## BaSb2O6 [P-31m]
r²SCAN+rVV10 results
unit-cell volume (9 atoms): 140.8 Å³

## lithium molybdenum nitride Li<sub>3</sub>MoN<sub>3</sub> [Cmc2<sub>1</sub>]
HSE06 results
cell volume V (Z = 4): 319.8 Å³